First-principles data

At the r2SCAN+rVV10 level, Zn(H2SO4)2(HSO4)2 (P21/c) shows a conventional cell volume (54 atoms) of 567.0 Å³ and a volume per atom of 10.50 Å³. At the r2SCAN meta-GGA level, Ti4Cu8Zn3Al (Pm-3m) shows a conventional cell volume of 210.1 Å³ and a number of formula units Z of 1. According to r2SCAN+SOC, NbV5Ir2 (P-4m2) has a conventional cell volume of 112.7 Å³ and a number of formula units Z of 1. At the rev-vdW-DF2 level, NbMoSe2Te2 (Cm) shows a conventional cell volume (12 atoms) of 280.6 Å³. According to r2SCAN+rVV10, ScHfZrCl7 (C2) has a conventional cell volume (40 atoms) of 969.2 Å³ and a volume per atom of 24.23 Å³. According to PET-OMat-S (machine-learned potential), HgCdSe2 (P3m1) has a conventional cell volume of 121.5 Å³ and a number of formula units Z of 1. According to DFT-LDA, antiperovskite Lu3AlC has a conventional cell volume (5 atoms) of 99.11 Å³. According to r2SCAN-L, BaIrRhB2 (I-4m2) has a conventional cell volume (10 atoms) of 177.1 Å³.